{"compound": "rhombohedral magnesium nitride chloride (Mg2NCl)", "space_group": "R-3m, rhombohedral", "method": "r2SCAN meta-GGA", "average atomic basin volume of magnesium from Bader analysis [Å^3]": 5.3, "average atomic basin volume of nitrogen from Bader analysis [Å^3]": 20.1, "average atomic basin volume of chlorine from Bader analysis [Å^3]": 25.1}
{"compound": "La2GaSbO7", "space_group": "Imma", "method": "r2SCAN meta-GGA", "average atomic basin volume of lanthanum from Bader analysis [Å^3]": 17.7, "average atomic basin volume of gallium from Bader analysis [Å^3]": 7.7, "average atomic basin volume of antimony from Bader analysis [Å^3]": 9.2, "average atomic basin volume of oxygen from Bader analysis [Å^3]": 13.4}
{"compound": "triclinic KSbSe2", "space_group": "P-1, triclinic", "method": "r2SCAN+rVV10", "average atomic basin volume of potassium from Bader analysis [Å^3]": 21.0, "average atomic basin volume of antimony from Bader analysis [Å^3]": 27.3, "average atomic basin volume of selenium from Bader analysis [Å^3]": 36.3}
{"compound": "monoclinic TiZr3N", "space_group": "C2/m, monoclinic", "method": "r2SCAN meta-GGA", "average atomic basin volume of zirconium from Bader analysis [Å^3]": 21.2, "average atomic basin volume of titanium from Bader analysis [Å^3]": 16.9, "average atomic basin volume of nitrogen from Bader analysis [Å^3]": 11.8}
{"compound": "orthorhombic Al5Cu3Ca", "space_group": "Cmcm, orthorhombic", "method": "r2SCAN meta-GGA", "average atomic basin volume of calcium from Bader analysis [Å^3]": 15.5, "average atomic basin volume of copper from Bader analysis [Å^3]": 26.8, "average atomic basin volume of aluminum from Bader analysis [Å^3]": 11.7}
{"compound": "Sc4Fe3In16", "space_group": "P4/mmm", "method": "r2SCAN meta-GGA", "average atomic basin volume of scandium from Bader analysis [Å^3]": 13.8, "average atomic basin volume of iron from Bader analysis [Å^3]": 15.2, "average atomic basin volume of indium from Bader analysis [Å^3]": 25.2}
{"compound": "monoclinic Ag3Ca6Si5", "space_group": "Cm, monoclinic", "method": "r2SCAN meta-GGA", "average atomic basin volume of calcium from Bader analysis [Å^3]": 14.9, "average atomic basin volume of silver from Bader analysis [Å^3]": 25.4, "average atomic basin volume of silicon from Bader analysis [Å^3]": 31.4}
{"compound": "triclinic InCo4BaO7", "space_group": "P1, triclinic", "method": "r2SCAN+U", "average atomic basin volume of barium from Bader analysis [Å^3]": 24.0, "average atomic basin volume of cobalt from Bader analysis [Å^3]": 10.4, "average atomic basin volume of indium from Bader analysis [Å^3]": 11.7, "average atomic basin volume of oxygen from Bader analysis [Å^3]": 13.3}
{"compound": "rhombohedral CuNi2Ge4", "space_group": "R-3m, rhombohedral", "method": "r2SCAN meta-GGA", "average atomic basin volume of nickel from Bader analysis [Å^3]": 12.4, "average atomic basin volume of copper from Bader analysis [Å^3]": 13.2, "average atomic basin volume of germanium from Bader analysis [Å^3]": 16.4}
{"compound": "cubic AlCr3", "space_group": "Pm-3n, cubic", "method": "r2SCAN meta-GGA", "average atomic basin volume of chromium from Bader analysis [Å^3]": 14.8, "average atomic basin volume of aluminum from Bader analysis [Å^3]": 13.8}
{"compound": "GdPS4", "space_group": "I41/acd", "method": "r2SCAN meta-GGA", "average atomic basin volume of gadolinium from Bader analysis [Å^3]": 17.1, "average atomic basin volume of phosphorus from Bader analysis [Å^3]": 9.9, "average atomic basin volume of sulfur from Bader analysis [Å^3]": 28.2}
{"compound": "Sc3Pd2Al3Si", "space_group": "P-62m", "method": "r2SCAN meta-GGA", "average atomic basin volume of scandium from Bader analysis [Å^3]": 11.2, "average atomic basin volume of palladium from Bader analysis [Å^3]": 28.5, "average atomic basin volume of aluminum from Bader analysis [Å^3]": 12.6, "average atomic basin volume of silicon from Bader analysis [Å^3]": 29.2}
{"compound": "GdRuO4", "space_group": "P-1", "method": "r2SCAN meta-GGA", "average atomic basin volume of gadolinium from Bader analysis [Å^3]": 14.2, "average atomic basin volume of ruthenium from Bader analysis [Å^3]": 9.9, "average atomic basin volume of oxygen from Bader analysis [Å^3]": 12.4}
{"compound": "orthorhombic HfAg2CaF8", "space_group": "Pmmm, orthorhombic", "method": "r2SCAN meta-GGA", "average atomic basin volume of silver from Bader analysis [Å^3]": 19.5, "average atomic basin volume of calcium from Bader analysis [Å^3]": 11.6, "average atomic basin volume of hafnium from Bader analysis [Å^3]": 9.6, "average atomic basin volume of fluorine from Bader analysis [Å^3]": 13.2}
{"compound": "RbInGa2Br8", "space_group": "P-3", "method": "r2SCAN+rVV10", "average atomic basin volume of rubidium from Bader analysis [Å^3]": 32.0, "average atomic basin volume of indium from Bader analysis [Å^3]": 33.0, "average atomic basin volume of gallium from Bader analysis [Å^3]": 12.7, "average atomic basin volume of bromine from Bader analysis [Å^3]": 39.5}
{"compound": "monoclinic Ga3Rh2Sr2", "space_group": "C2/m, monoclinic", "method": "r2SCAN meta-GGA", "average atomic basin volume of strontium from Bader analysis [Å^3]": 19.9, "average atomic basin volume of rhodium from Bader analysis [Å^3]": 24.3, "average atomic basin volume of gallium from Bader analysis [Å^3]": 20.3}